ScAl3N4 [#221] by PET-OMAD-S (machine-learned potential) -> conventional cell volume 73.40 Å³, number of formula units Z 1
W4MoC4 [#87] by DFT-r2SCAN -> unit cell volume (18 atoms) 198.4 Å³
MgCdSe2 [#8] by DFT-PBEsol -> unit cell volume 432.6 Å³, number of formula units Z 4
CuMoO4 [#63] by DFT-HSE06 -> volume of the unit cell (Z = 4) 314.8 Å³
Nb6NiPt [#200] by SG4 -> cell volume V 131.4 Å³, number of formula units Z 1
MgBeGe2As4 [#121] by DFT-HSE06 -> cell volume 352.6 Å³, number of atoms in the cell 16, volume per atom 22.04 Å³
NbReS2Se2 [#187] by rev-vdW-DF2 -> unit cell volume (Z = 1) 115.3 Å³
Pd9Cd2In [P-3m1] by PET-MAD-S 1.6 (machine-learned potential) -> unit-cell volume (Z = 1) 190.6 Å³, volume per atom 15.89 Å³
Sr2Li2SSeF2 [#99] by SevenNet-l3i5 (machine-learned potential) -> unit cell volume 149.7 Å³, number of atoms in the cell 8
HfFe4Co [F-43m] by DFT-r2SCAN -> unit cell volume (24 atoms) 315.7 Å³
Sm3AsS3 [R3c] by r²SCAN+rVV10 -> unit cell volume (hexagonal axes) 933.7 Å³, number of formula units Z 6, volume per atom 22.23 Å³
DyCoGa5 [P4/mmm] by DFT-r2SCAN -> cell volume 117.7 Å³, number of atoms in the cell 7